Simulation summary

| formula | space group | method | direct absorption edge (α = 1 μm⁻¹) [eV] | computed optical absorption onset relative to E_g [eV] | direct absorption edge (α = 10 μm⁻¹) [eV] | α_dir(589 nm) [per μm] | maximum theoretical PV efficiency for a 0.5-micrometer-thick absorber (direct absorption only) [%] |
|---|---|---|---|---|---|---|---|
| C5H4NO3PSn | #14 | r2SCAN+rVV10 shifted to the HSE06 gap | 3.98 | 0.09 | 5.23 | 0.00 | 0.0 |
| C16H16BeN2O3 | #2 | r2SCAN+rVV10 shifted to the HSE06 gap | 3.26 | 0.06 | 3.49 | 0.00 | 2.5 |
| Rb3YbV2O8 | #164 | r2SCAN shifted to the HSE06 gap | 4.77 | 0.03 | 5.11 | 0.00 | 0.0 |
| NaHF2 | Pnnm | r2SCAN shifted to the HSE06 gap | 9.52 | 0.02 | 9.96 | 0.00 | 0.0 |
| MgZnMnSiO6 | #64 | r2SCAN+U shifted to the HSE06 gap | 3.22 | 0.09 | 4.13 | 0.00 | 2.3 |
| Cs2UBr5Cl | #107 | r2SCAN+U shifted to the HSE06 gap | 3.19 | 0.10 | 5.17 | 0.00 | 0.8 |
| CaGa2VO6 | #15 | r2SCAN+U shifted to the HSE06 gap | 3.35 | 0.06 | 5.71 | 0.00 | 0.7 |
| Sr6BiAl(BO3)6 | #148 | r2SCAN shifted to the HSE06 gap + SOC | 4.58 | 0.06 | 4.58 | 0.00 | 0.0 |
| Nb3O7F | Cmmm | r2SCAN shifted to the HSE06 gap | 3.73 | 0.77 | 3.97 | 0.00 | 0.4 |
| C9H12ClN3O3Zn | #2 | r2SCAN+rVV10 shifted to the HSE06 gap | 3.45 | 0.25 | 3.55 | 0.00 | 1.7 |
| CaMnGe2O7 | #5 | r2SCAN+U shifted to the HSE06 gap | 2.97 | 0.27 | 3.63 | 0.00 | 4.7 |
| NaSr2AcF8 | #47 | r2SCAN shifted to the HSE06 gap | 8.46 | 0.60 | 9.45 | 0.00 | 0.0 |
| Rb2SrTa2O7 | #139 | r2SCAN shifted to the HSE06 gap | 4.77 | 1.16 | 5.36 | 0.00 | 0.0 |
| C8H10Br2N6Zn | #2 | r2SCAN+rVV10 shifted to the HSE06 gap | 3.90 | 0.10 | 4.18 | 0.00 | 0.1 |
| CsThSe2F | #11 | r2SCAN+rVV10 shifted to the HSE06 gap | 3.60 | 0.24 | 3.75 | 0.00 | 0.9 |
| HgMnBr3 | #12 | r2SCAN+U+rVV10 shifted to the HSE06 gap | 3.28 | 0.08 | 3.65 | 0.00 | 2.3 |